DFT results

DFT (r2SCAN) predicts that CrNi3Pd12 (P4/mmm) has a local magnetic moment on Cr of -3.32 μB.
SG4 predicts that cubic PbTi2GeO6 (Fm-3m) (under 8 GPa) has a calculated smallest direct gap of 1.698 eV.
DFT (r2SCAN) predicts that CaHg2 (P6/mmm) has a spectral width of the hyperbolic regime of 0.09 eV and an avg. Im ε_inter for λ from 800 to 2500 nm of 22.
r²SCAN with HSE06 band edges gives N on S's site in Mg2SnS4 (Pnma) (site 4c at 0.41 0.25 0.3, in the growth that favours it most) a defect formation energy at the valence band maximum (q = +3) of 1.73 eV, a defect formation energy at the valence band maximum (q = +2) of 2.93 eV, a defect formation energy at the valence band maximum (q = +1) of 3.46 eV, a defect formation energy at the valence band maximum (q = 0) of 3.53 eV and a defect formation energy at the valence band maximum (q = -1) of 4.38 eV.
MACE-MPA-0+D3(BJ) (machine-learned potential) predicts that tetragonal SbTaO4 (I4_1/a) has a lowest zone-center optical phonon frequency (negative if imaginary) of -38.10 cm⁻¹.
r²SCAN+rVV10 predicts that orthorhombic SiNCl (Pca2_1) has a convex hull distance ΔE_hull of 0.0 meV atom⁻¹, an energy of cohesion of 5.06 eV per atom and a calculated density of 2.47 g cm⁻³.
DFT (r2SCAN) predicts that B11 ZrAg has a compression modulus of 115 GPa.
DFT (r2SCAN) predicts that hexagonal Sr3Zn2Ga4 (P-6m2) has a wavelength of the dip in R(λ) of 460 nm and a dip reflectance of 35 %.
DFT (r2SCAN) predicts that monoclinic BaZrSiO5 (C2/c) has an electron mass 2° off the c-axis of 0.91 mₑ, an electron effective mass at 2° from the normal to the bc plane of 1.8 mₑ and a m_e*[010] of 2.3 mₑ.
DFT (r2SCAN) predicts that Mo2MnGaN (P4/mmm) has an absorption cross section per unit volume of a small sphere in water from 400 to 700 nm of 14 μm²/μm³ and an absorption cross section per unit volume of a small sphere in water from 700 to 1350 nm of 4.5 μm²/μm³.
r²SCAN+rVV10 predicts that monoclinic C3H3N3O2 (P2_1/c) has a C 2p orbital occupancy per atom of 2.5, a centroid of the occupied C 2p PDOS (E_VBM = 0) of -4.86 eV, a H 1s orbital occupancy per atom of 0.6, a centroid of the occupied H 1s PDOS (E_VBM = 0) of -6.76 eV, an O 2p orbital occupancy per atom of 4.4 and a centroid of the occupied O 2p PDOS (E_VBM = 0) of -3.16 eV.
DFT (r2SCAN) gives Ge(PO4)F (Pnma) (at 600 K) a phonon frequency at which cumulative κ_lat reaches 50% of the total of 87 cm⁻¹ and a phonon frequency at which cumulative κ_lat reaches 90% of the total of 321 cm⁻¹.
r²SCAN+rVV10 gives monoclinic RbTl3U2Te6 (C2/m) a U 5f orbital occupancy per atom of 2.9, a centroid of the occupied U 5f PDOS (E_VBM = 0) of -0.62 eV, a Te 5s orbital occupancy per atom of 1.7, a centroid of the occupied Te 5s PDOS (E_VBM = 0) of -10.43 eV, a Te 5p orbital occupancy per atom of 4.4 and a centroid of the occupied Te 5p PDOS (E_VBM = 0) of -1.91 eV.
DFT (r2SCAN) gives the (100) surface of Y3Cu2 (Cmmm) (6.6 Å film) a work function φ of 3.10 eV.
DFT (r2SCAN) predicts that triclinic ordered AgCd0.5Zn1.5GaS4 (P1) has a cell volume per atom of 21.2 Å³/atom.
PBEsol+DMFT predicts that triclinic Co4Pt6Ni2CuAu3 (P1) has a largest lasting magnetic moment of any d shell in the paramagnetic regime of 1.657 μB and a largest instantaneous d-shell magnetic moment of 1.897 μB.